1. CaCl2F2 (space group C2/m): r2SCAN with spin–orbit coupling magnitude of the valence-band spin splitting 0.00 meV, spin-splitting parameter α of the valence band 0.00 eV Å, conduction-electron spin splitting 0.00 meV, k-linear conduction-band spin-splitting coefficient 0.00 eV Å
2. HfSnO$_{3}$ (space group R$\bar{3}$, No. 148): r2SCAN with spin–orbit coupling magnitude of the valence-band spin splitting 0.00 meV, spin-splitting parameter α of the valence band 0.00 eV Å, conduction-electron spin splitting 0.00 meV, k-linear conduction-band spin-splitting coefficient 0.00 eV Å
3. Cs$_{2}$SrAs$_{2}$O$_{7}$ (space group C2/c, No. 15): r2SCAN with spin–orbit coupling magnitude of the valence-band spin splitting 0.00 meV, spin-splitting parameter α of the valence band 0.00 eV Å, conduction-electron spin splitting 0.00 meV, k-linear conduction-band spin-splitting coefficient 0.00 eV Å
4. La$_{2}$TeO$_{5}$ (space group P2$_{1}$/c, No. 14): r2SCAN with spin–orbit coupling magnitude of the valence-band spin splitting 0.00 meV, spin-splitting parameter α of the valence band 0.00 eV Å, conduction-electron spin splitting 0.00 meV, k-linear conduction-band spin-splitting coefficient 0.00 eV Å
5. TlAgRe$_{2}$O$_{8}$ (space group C2/m, No. 12): r2SCAN with spin–orbit coupling magnitude of the valence-band spin splitting 0.00 meV, spin-splitting parameter α of the valence band 0.00 eV Å, conduction-electron spin splitting 0.00 meV, k-linear conduction-band spin-splitting coefficient 0.00 eV Å
6. Rb$_{2}$K$_{2}$CdAs$_{2}$ (space group R$\bar{3}$m, No. 166): r2SCAN with spin–orbit coupling magnitude of the valence-band spin splitting 0.00 meV, spin-splitting parameter α of the valence band 0.00 eV Å, conduction-electron spin splitting 0.00 meV, k-linear conduction-band spin-splitting coefficient 0.00 eV Å
7. SrLaON (space group Pmma, No. 51): r2SCAN with spin–orbit coupling magnitude of the valence-band spin splitting 0.00 meV, spin-splitting parameter α of the valence band 0.00 eV Å, conduction-electron spin splitting 0.00 meV, k-linear conduction-band spin-splitting coefficient 0.00 eV Å
8. CuInHfSe$_{3}$ (space group P2$_{1}$/m, No. 11): r2SCAN with spin–orbit coupling magnitude of the valence-band spin splitting 0.00 meV, spin-splitting parameter α of the valence band 0.00 eV Å, conduction-electron spin splitting 0.00 meV, k-linear conduction-band spin-splitting coefficient 0.00 eV Å
9. Cs$_{3}$SnPSe$_{7}$ (space group P$\bar{1}$, No. 2): r2SCAN with spin–orbit coupling magnitude of the valence-band spin splitting 0.00 meV, spin-splitting parameter α of the valence band 0.00 eV Å, conduction-electron spin splitting 0.00 meV, k-linear conduction-band spin-splitting coefficient 0.00 eV Å
10. PdTeBrCl (space group P-1): r2SCAN with spin–orbit coupling magnitude of the valence-band spin splitting 0.00 meV, spin-splitting parameter α of the valence band 0.00 eV Å, conduction-electron spin splitting 0.00 meV, k-linear conduction-band spin-splitting coefficient 0.00 eV Å
11. hexagonal SnCuY3Se7 (space group P63, No. 173): r2SCAN with spin–orbit coupling magnitude of the valence-band spin splitting 110 meV, conduction-electron spin splitting 2 meV
12. CsCa(NO$_{2}$)$_{3}$ (space group R3, No. 146): r2SCAN with spin–orbit coupling magnitude of the valence-band spin splitting 4 meV, conduction-electron spin splitting 0.00 meV
13. LiBaAuS$_{2}$ (space group P2/c, No. 13): r2SCAN with spin–orbit coupling magnitude of the valence-band spin splitting 0.00 meV, spin-splitting parameter α of the valence band 0.00 eV Å, conduction-electron spin splitting 0.00 meV, k-linear conduction-band spin-splitting coefficient 0.00 eV Å
14. monoclinic SnCuYS3 (space group P21/m, No. 11): r2SCAN with spin–orbit coupling magnitude of the valence-band spin splitting 0.00 meV, spin-splitting parameter α of the valence band 0.00 eV Å, conduction-electron spin splitting 0.00 meV, k-linear conduction-band spin-splitting coefficient 0.00 eV Å
15. SrRhF5 (space group P21/c): r2SCAN with spin–orbit coupling magnitude of the valence-band spin splitting 0.00 meV, spin-splitting parameter α of the valence band 0.00 eV Å, conduction-electron spin splitting 0.00 meV, k-linear conduction-band spin-splitting coefficient 0.00 eV Å